[PET-MAD-S 1.6 (machine-learned potential)] Sc-Zr-Zn compound ScZr2Zn5 (space group I4/mmm, no. 139): conventional cell volume = 274.8 Å³, number of atoms in the cell = 16
[revTPSS] Sr2BN2Cl (space group R-3m, no. 166): conventional cell volume (hexagonal axes) = 376.4 Å³, number of atoms in the cell = 18
[r2SCAN] barium zinc fluoride BaZnF4 (space group Cmc21, no. 36): conventional cell volume (Z = 4) = 355.7 Å³
[HSE06] Cu3PSe3S (space group Cm, no. 8): conventional cell volume (Z = 2) = 319.4 Å³, volume per atom = 19.96 Å³
[LDA] indium scandium selenide InScSe2 (space group I4/mcm, no. 140): conventional cell volume (Z = 4) = 399.8 Å³
[r2SCAN] magnesium sulfide MgS (space group P42/mnm, no. 136): conventional cell volume (8 atoms) = 188.2 Å³, volume per atom = 23.53 Å³
[LAK] magnesium antimonide Mg3Sb2 (space group P-3m1, no. 164): conventional cell volume (5 atoms) = 134.3 Å³, volume per atom = 26.86 Å³
[r²SCAN+rVV10] Cd(C6H4N5)2·2H2O (space group P21/c, no. 14): conventional cell volume (Z = 2) = 706.0 Å³
[PET-OMat-S (machine-learned potential)] tantalum rhodium boride TaRh2B4 (space group Immm, no. 71): conventional cell volume = 134.4 Å³, number of atoms in the cell = 14
[BEEF-vdW] InGeSb2 (space group R-3m, no. 166): conventional cell volume (hexagonal axes) = 331.7 Å³, number of formula units Z = 3
[HSE06] V7Mo (space group I4/mmm): conventional cell volume (Z = 2) = 212.6 Å³
[r2SCAN] MgCdZn2Te2S2 (space group Cm): conventional cell volume = 418.7 Å³, number of formula units Z = 2
[r²SCAN+D4] α-Hg2MoO4 (space group C2/c): conventional cell volume = 453.0 Å³, number of atoms in the cell = 28
[PBEsol] ordered Sn0.75Ge0.25O2 (space group I-42m, no. 121): conventional cell volume (24 atoms) = 260.9 Å³, volume per atom = 10.87 Å³
[r2SCAN] cobalt zirconium bromide CoZr7Br6 (space group R-3, no. 148): conventional cell volume (hexagonal axes, Z = 6) = 2135 Å³, volume per atom = 25.42 Å³
[r2SCAN] magnesium actinium rhenium oxide MgAcReO6 (space group P312, no. 149): conventional cell volume (Z = 1) = 125.4 Å³
[r2SCAN] radium tungsten oxide Ra2WO5 (space group Pna21, no. 33): conventional cell volume = 523.5 Å³, number of formula units Z = 4, volume per atom = 16.36 Å³
[PET-OMAD-S+D3(BJ) (machine-learned potential)] Sb2Se3 (space group Pnma, no. 62): conventional cell volume = 491.6 Å³, number of formula units Z = 4, volume per atom = 24.58 Å³
[MACE-MPA-0 (machine-learned potential)] CaZrP2 (space group R-3m): conventional cell volume (hexagonal axes) = 255.9 Å³, number of atoms in the cell = 12
[r²SCAN+rVV10] Ba-Ag-Sn compound BaAgSn3 (space group I4mm, no. 107): conventional cell volume = 284.8 Å³, number of formula units Z = 2
[r2SCAN] magnesium lanthanum tungsten oxide MgLa2WO6 (space group R-3, no. 148): conventional cell volume (hexagonal axes) = 373.6 Å³, number of atoms in the cell = 30
[PET-OMAD-S (machine-learned potential)] 2H delafossite AgCoO2: conventional cell volume = 85.48 Å³, number of atoms in the cell = 8
[r2SCAN] C14 Laves phase ZrRu2: conventional cell volume = 196.2 Å³, number of atoms in the cell = 12
[r2SCAN] double perovskite NaLa2TaO6: conventional cell volume = 277.6 Å³, number of atoms in the cell = 20